Simulation summary

Zr₅In (space group P6̄2m) by r2SCAN -> width of the photon-energy range with hyperbolic dispersion 0.00 eV, average interband dielectric loss factor ε″ over the 800–2500 nm band 52